Calculated properties

When hcp Cd is calculated with r2SCAN, the unit cell volume (2 atoms) is 44.24 Å³ and the volume per atom is 22.12 Å³.
We ran r²SCAN+rVV10 on tetragonal TiSiAs (space group I4/mmm, No. 139) and found that its unit cell volume is 188.6 Å³ and its number of atoms in the cell is 12.
When antiperovskite Sc3InN (space group Pm-3m) is calculated with PET-OMAD-S (machine-learned potential), the unit cell volume is 86.03 Å³, the number of formula units Z is 1 and the volume per atom is 17.21 Å³.
We ran PBEsol on Mo6Co7 μ phase and found that its volume of the conventional unit cell (hexagonal axes) is 478.2 Å³ and its number of atoms in the cell is 39.
We ran r2SCAN on full-Heusler Rh2MnSi and found that its cell volume V (Z = 4) is 210.4 Å³.
When tetragonal RuNi8 (space group I4/mmm, No. 139) is calculated with HSE06, the conventional cell volume (18 atoms) is 209.2 Å³ and the volume per atom is 11.62 Å³.
When tetragonal Na12O5Cl2 (space group I4/mmm, No. 139) is calculated with r²SCAN+rVV10, the unit cell volume (Z = 2) is 609.9 Å³.
We ran PBE on Sc3Pt5 (space group P63/mmc) and found that its unit cell volume is 273.6 Å³ and its number of atoms in the cell is 16.
When cubic EuB6 (space group Pm-3m, No. 221) is calculated with HSE06, the unit cell volume is 72.38 Å³ and the number of atoms in the cell is 7.
When trigonal NiPt2 (space group P-3m1, No. 164) is calculated with r2SCAN, the volume of the conventional unit cell is 42.39 Å³ and the number of formula units Z is 1.
When triclinic Sr4Ni4Sb3AsN2 (space group P1, No. 1) is calculated with PBEsol, the unit cell volume is 284.1 Å³ and the number of atoms in the cell is 14.
We ran PBE on Hg4SeTe3 (space group P3m1) (remark: doubtful) and found that its unit cell volume (8 atoms) is 283.1 Å³ and its volume per atom is 35.39 Å³.